Simulation summary

| formula | symmetry | system | functional | remark | result |
|---|---|---|---|---|---|
| ScAsS3 | #62 | zirconium at the scandium position, at the allowed chemical potentials that minimize its formation energy | r2SCAN+rVV10 with HSE06 band edges | further charges may be stable | defect formation energy of the +1 charge state for E_F at the valence band edge -0.87 eV |
| AgAlO2 | Pna21 | N on O's site, site 4a at 0.12 0.17 0.44, in equilibrium with the phases into which the crystal would decompose | r2SCAN with HSE06 band edges | - | defect formation energy of the +1 charge state for E_F at the valence band edge 4.39 eV; defect formation energy of the 0 charge state for E_F at the valence band edge 5.18 eV; defect formation energy of the -1 charge state for E_F at the valence band edge 7.20 eV |
| ordered Mg0.5Zn0.5S | #115 | zinc-on-magnesium antisite defect, at the allowed chemical potentials that minimize its formation energy | r2SCAN with HSE06 band edges | - | defect formation energy of the +2 charge state for E_F at the valence band edge 0.43 eV; defect formation energy of the 0 charge state for E_F at the valence band edge -0.05 eV |
| Ag2GaBO4 | #82 | cobalt at the gallium position, equilibrated with the crystal's decomposition phases | r2SCAN with HSE06 band edges | further charges may be stable | defect formation energy of the -1 charge state for E_F at the valence band edge 2.66 eV |
| Mg2CdS3 | #43 | fluorine at the sulfur position, Wyckoff site 16b, x = 0.01, y = 0.08, z = 0.88, growth conditions minimizing the defect formation energy | r2SCAN with HSE06 band edges | - | defect formation energy of the +1 charge state for E_F at the valence band edge -0.85 eV; defect formation energy of the -1 charge state for E_F at the valence band edge 4.39 eV |
| GeTa2O6 | #9 | native tantalum interstitial, at the allowed chemical potentials that minimize its formation energy | r2SCAN with HSE06 band edges | further charges may be stable | defect formation energy of the +5 charge state for E_F at the valence band edge -4.65 eV; defect formation energy of the +1 charge state for E_F at the valence band edge 4.25 eV |
| Tl3SbS3 | R3m | interstitial H, in the growth that favours it most | r2SCAN+rVV10 with HSE06 band edges | - | defect formation energy of the +1 charge state for E_F at the valence band edge 0.18 eV; defect formation energy of the -1 charge state for E_F at the valence band edge 2.90 eV |
| K2Zn(H2P2O7)2·2H2O | P-1 | interstitial Zn, in the growth that favours it most | r2SCAN with HSE06 band edges | further charges may be stable | defect formation energy of the +2 charge state for E_F at the valence band edge -2.90 eV; defect formation energy of the +1 charge state for E_F at the valence band edge 0.62 eV; defect formation energy of the 0 charge state for E_F at the valence band edge 4.69 eV |
| BaBi2B4O10 | #14 | oxygen vacancy, 4e (0.44, 0.12, 0.41), under optimal growth conditions for forming this defect | r2SCAN with HSE06 band edges | further charges may be stable | defect formation energy of the +2 charge state for E_F at the valence band edge -3.13 eV; defect formation energy of the +1 charge state for E_F at the valence band edge -0.50 eV; defect formation energy of the 0 charge state for E_F at the valence band edge 2.30 eV |
| BiMg2O2(PO4) | Pnma | Cl on O's site, site 8d at 0.0 0.5 0.83, in the growth that favours it most | r2SCAN with HSE06 band edges | - | defect formation energy of the +1 charge state for E_F at the valence band edge -0.11 eV; defect formation energy of the 0 charge state for E_F at the valence band edge 3.99 eV; defect formation energy of the -1 charge state for E_F at the valence band edge 8.61 eV |
| InTe | #166 | indium vacancy, at the allowed chemical potentials that minimize its formation energy | r2SCAN+rVV10 with HSE06 band edges | further charges may be stable | defect formation energy of the 0 charge state for E_F at the valence band edge 1.03 eV; defect formation energy of the -1 charge state for E_F at the valence band edge 1.06 eV; defect formation energy of the -2 charge state for E_F at the valence band edge 2.18 eV; defect formation energy of the -3 charge state for E_F at the valence band edge 3.37 eV |
| K4(H2P2O7)2·H2O | #15 | strontium at the potassium position, Wyckoff site 8f, x = 0.22, y = 0.41, z = 0.37, optimal growth conditions for forming this defect | r2SCAN with HSE06 band edges | further charges may be stable | defect formation energy of the +1 charge state for E_F at the valence band edge -2.63 eV |
| Li4UO5 | #87 | native lithium interstitial, at the allowed chemical potentials that minimize its formation energy | r2SCAN with HSE06 band edges | - | defect formation energy of the +1 charge state for E_F at the valence band edge -1.90 eV; defect formation energy of the 0 charge state for E_F at the valence band edge 1.00 eV |
| hexagonal perovskite BaNiO3 | - | native oxygen interstitial, at the allowed chemical potentials that minimize its formation energy | r2SCAN with HSE06 band edges | further charges may be stable | defect formation energy of the 0 charge state for E_F at the valence band edge 2.49 eV |
| rock-salt MgS | #225 | sulfur vacancy, at the allowed chemical potentials that minimize its formation energy | r2SCAN with HSE06 band edges | further charges may be stable | defect formation energy of the +2 charge state for E_F at the valence band edge -3.32 eV; defect formation energy of the +1 charge state for E_F at the valence band edge -1.23 eV; defect formation energy of the 0 charge state for E_F at the valence band edge 1.40 eV |
| CsTeSe3 | #14 | hydrogen at an interstitial site, at the allowed chemical potentials that minimize its formation energy | r2SCAN+rVV10 with HSE06 band edges | further charges may be stable | defect formation energy of the +1 charge state for E_F at the valence band edge 1.09 eV; defect formation energy of the -1 charge state for E_F at the valence band edge 1.72 eV |
| Mg2ZnTe3 | #9 | aluminum at the zinc position, at the allowed chemical potentials that minimize its formation energy | r2SCAN+rVV10 with HSE06 band edges | - | defect formation energy of the +1 charge state for E_F at the valence band edge -1.33 eV; defect formation energy of the -1 charge state for E_F at the valence band edge 3.74 eV |
| Li2HfO3 | #15 | lithium vacancy, 4e (0, 0.92, 0.25), under optimal growth conditions for forming this defect | r2SCAN with HSE06 band edges | further charges may be stable | defect formation energy of the +3 charge state for E_F at the valence band edge 0.65 eV; defect formation energy of the +2 charge state for E_F at the valence band edge 1.13 eV; defect formation energy of the +1 charge state for E_F at the valence band edge 2.22 eV; defect formation energy of the 0 charge state for E_F at the valence band edge 1.98 eV; defect formation energy of the -1 charge state for E_F at the valence band edge 3.13 eV |
| Ga2GeO5 | Cmcm | interstitial H, in the growth that favours it most | r2SCAN with HSE06 band edges | - | defect formation energy of the +1 charge state for E_F at the valence band edge -2.32 eV; defect formation energy of the -1 charge state for E_F at the valence band edge 6.36 eV |
| MgBeSi2P4 | #82 | hydrogen at an interstitial site, at the allowed chemical potentials that minimize its formation energy | r2SCAN with HSE06 band edges | - | defect formation energy of the +1 charge state for E_F at the valence band edge 0.40 eV; defect formation energy of the -1 charge state for E_F at the valence band edge 3.43 eV |
| CdSiAsP | #9 | lithium at the cadmium position, at the allowed chemical potentials that minimize its formation energy | r2SCAN with HSE06 band edges | - | defect formation energy of the 0 charge state for E_F at the valence band edge 1.00 eV; defect formation energy of the -1 charge state for E_F at the valence band edge 1.03 eV |
| 24R-SiC | - | lithium at an interstitial site, at the allowed chemical potentials that minimize its formation energy | r2SCAN with HSE06 band edges | - | defect formation energy of the +1 charge state for E_F at the valence band edge -0.10 eV; defect formation energy of the 0 charge state for E_F at the valence band edge 2.44 eV |
| zircon-type ScAsO4 | I41/amd | Mn on Sc's site, in the growth that favours it most | r2SCAN with HSE06 band edges | further charges may be stable | defect formation energy of the -4 charge state for E_F at the valence band edge 20.19 eV |
| SrCaZnP2 | #36 | lanthanum at the strontium position, at the allowed chemical potentials that minimize its formation energy | r2SCAN with HSE06 band edges | - | defect formation energy of the +1 charge state for E_F at the valence band edge -0.30 eV; defect formation energy of the 0 charge state for E_F at the valence band edge 0.68 eV |
| Cu2Ga2TeS3 | #5 | vanadium at the copper position, at the allowed chemical potentials that minimize its formation energy | r2SCAN with HSE06 band edges | - | defect formation energy of the +2 charge state for E_F at the valence band edge 0.19 eV; defect formation energy of the +1 charge state for E_F at the valence band edge 0.47 eV; defect formation energy of the 0 charge state for E_F at the valence band edge 2.16 eV; defect formation energy of the -1 charge state for E_F at the valence band edge 3.35 eV; defect formation energy of the -2 charge state for E_F at the valence band edge 5.70 eV |
| Zn3GaAlSe6 | #146 | gallium-on-aluminum antisite defect, at the allowed chemical potentials that minimize its formation energy | r2SCAN with HSE06 band edges | - | defect formation energy of the +1 charge state for E_F at the valence band edge -0.07 eV; defect formation energy of the 0 charge state for E_F at the valence band edge 0.01 eV; defect formation energy of the -1 charge state for E_F at the valence band edge 2.97 eV; defect formation energy of the -2 charge state for E_F at the valence band edge 5.96 eV |
| Sn2O3 | R-3 | F on O's site, in the growth that favours it most | r2SCAN+rVV10 with HSE06 band edges | further charges may be stable | defect formation energy of the +1 charge state for E_F at the valence band edge -0.57 eV; defect formation energy of the 0 charge state for E_F at the valence band edge 1.66 eV; defect formation energy of the -1 charge state for E_F at the valence band edge 2.94 eV |
| δ′-SrSiO3 | P21/c | interstitial Sr, in the growth that favours it most | r2SCAN with HSE06 band edges | further charges may be stable | defect formation energy of the +2 charge state for E_F at the valence band edge -2.94 eV; defect formation energy of the +1 charge state for E_F at the valence band edge 1.95 eV; defect formation energy of the 0 charge state for E_F at the valence band edge 6.83 eV |
| ordered ZnSe0.5S0.5 | #115 | selenium vacancy, at the allowed chemical potentials that minimize its formation energy | r2SCAN with HSE06 band edges | further charges may be stable | defect formation energy of the +2 charge state for E_F at the valence band edge -0.69 eV; defect formation energy of the +1 charge state for E_F at the valence band edge 1.04 eV; defect formation energy of the 0 charge state for E_F at the valence band edge 2.05 eV; defect formation energy of the -1 charge state for E_F at the valence band edge 4.45 eV; defect formation energy of the -2 charge state for E_F at the valence band edge 6.76 eV |
| KNa2P3O9 | #2 | sodium-on-potassium antisite defect, at the allowed chemical potentials that minimize its formation energy | r2SCAN with HSE06 band edges | - | defect formation energy of the 0 charge state for E_F at the valence band edge 0.20 eV |
| MgSb2O4 | P42/mbc | Al on Mg's site, in the growth that favours it most | r2SCAN with HSE06 band edges | - | defect formation energy of the +1 charge state for E_F at the valence band edge -1.81 eV; defect formation energy of the 0 charge state for E_F at the valence band edge 1.47 eV |
| β-HfMo2O8 | - | fluorine at the oxygen position, Wyckoff site 8f, x = 0.09, y = 0.11, z = 0.58, optimal growth conditions for forming this defect | r2SCAN with HSE06 band edges | further charges may be stable | defect formation energy of the +1 charge state for E_F at the valence band edge -2.23 eV; defect formation energy of the 0 charge state for E_F at the valence band edge 1.22 eV |